DFT results

| crystal | space group | system | method | remark | result | measured |
|---|---|---|---|---|---|---|
| Mg2ScHf3N6 | C2/m | - | DFT (r2SCAN) | - | plasma frequency 4.01 eV; rms Fermi velocity 7.81 ×10⁵ m/s; resistivity times mean free path 24.6 ×10⁻¹⁶ Ω m²; lowest plasma frequency 3.43 eV; highest plasma frequency 4.40 eV; resistivity times mean free path along best axis 21.1 ×10⁻¹⁶ Ω m² | - |
| D019 Fe3Ga | - | (10-10) face, 4.4 Å thick | GAM | doubtful: it includes the strain energy of another functional's geometry | surface energy 1.9 J/m² | - |
| Rb2Hg(HF2)F4 | C2/m | - | DFT (r2SCAN) | - | energy above hull 26 meV/atom; cohesive energy 3.05 eV/atom; density 4.93 g/cm³; formation energy with spin-orbit coupling -2.098 eV/atom | - |
| NiP3O9 | P-1 | - | r2SCAN+U | - | nearest neighbours (P–O) 1.46 Å; nearest neighbours (Ni–O) 1.99 Å | - |
| Mg2ZnBN3 | P63/mmc | neutral N vacancy | DFT (r2SCAN) | - | change of the net moment by a vacancy 0.59 μB | - |
| CaGe(PO4)2 | C2/m | - | hybrid DFT (HSE06) | - | calculated least direct gap 6.36 eV; calculated band gap with spin-orbit coupling 6.27 eV | - |
| FrRuF6 | R-3m | (11-20) face, 8.1 Å thick | r2SCAN+D3(BJ) | - | surface ionization energy 8.2 eV | - |
| Sr2CuGa3 | Fmmm | - | DFT (r2SCAN) | - | bulk modulus 47 GPa | - |
| Na2Li2ZnTeO6 | C2 | - | r2SCAN shifted to the HSE06 gap | - | refractive index at long wavelengths 1.75; electronic permittivity 3.08; refractive index at 589 nm 1.78; birefringence at long wavelengths 0.041; birefringence at 589 nm 0.044; Abbe number 47 | - |
| C2As2F12N2Te4 | P21/c | - | rVV10 | doubtful | hole mass (harmonic mean over directions) 3.242 m_e | - |
| Fr2Hg3Po2 | C2/m | - | r2SCAN+rVV10 | - | colour CIELAB (L*) 63; colour CIELAB (a*) 2; colour CIELAB (b*) 1; colour CIELAB (C*) 2 | - |
| ordered PbSe0.25Te0.75 | P4/mmm | (110) biaxial strain, ε = -1.5% | GFN1-xTB (tight binding) | - | volume 28 Å³ per atom | - |
| BeAg2GeS4 | I-42m | - | DD-r2SCANH+SOC | - | calculated smallest direct gap 2.160 eV | - |
| Fe6Si | R-3m | at 5 GPa | OFR2 | - | magnetic moment 1.7 μB per atom | - |
| LiBiPd2O4 | P4/nmm | - | DFT (r2SCAN) | - | calculated band gap 0.6 eV | - |
| Ni8Ge2As | C2/m | - | DFT (r2SCAN) | - | unscreened plasma energy of free electrons 3.75 eV; least unscreened plasma energy over polarisations 3.00 eV; lowest plasmon 18.82 eV; plasmonic quality −ε1/ε2 at 633 nm 0.27; sunlight absorbed by an opaque piece 41 %; daylight through a 10 nm film 31 % | - |
| Cd(CH4N2S)2(SCN)2 | P-1 | - | r2SCAN+rVV10 | - | hydrostatic bulk modulus 18.7 GPa | - |
| Cu3Au-type TiPt3 | - | - | DFT (r2SCAN) | - | phonon energy below which half of the resistivity at 77 K lies 13 meV | - |
| La4Pt3Ga | Pmm2 | - | DFT (r2SCAN) | - | volume 26 Å³ per atom | - |
| VGeO4 | Cmmm | - | hybrid DFT (HSE06) | doubtful: it includes the strain energy of another functional's geometry | energy relative to the I41md order 48.10 meV/atom | - |
| AgCd2GaSe4 | Cm | - | r2SCAN+rVV10 | - | density 5.64 g/cm³; energy above competing phases 50 meV/atom; cohesive energy 3.03 eV/atom | AgCd2GaSe4 (orthorhombic wurtzite superstructure): density = 5.763 g/cm³ (calculated from lattice parameters) |
| Cd2Be4Se3Te3 | P3m1 | (0001) biaxial strain, ε = +2.4% | CAM-B3LYP | - | calculated smallest direct gap 4.103 eV | - |
| Mn2PdTe4 | C2/m | - | DFT (r2SCAN) | metallic, and in good metals electrons carry most of the heat | bulk over shear modulus 2.91; longitudinal sound speed 3.38 km/s; transverse sound speed 1.64 km/s; mean sound speed 1.85 km/s; Debye temperature 189 K; minimum lattice thermal conductivity 0.44 W/(m K) | - |
| NaTl2PuF6 | C2/m | - | DFT (r2SCAN) | - | site moments (Pu) 4.34 μB | - |